Computed values

L10 NiPt (P4/mmm)
functional: PBE
V/N: 13.4 Å3/atom

RbPtTe (P63/mmc)
functional: r2SCAN
V/N: 31.9 Å3/atom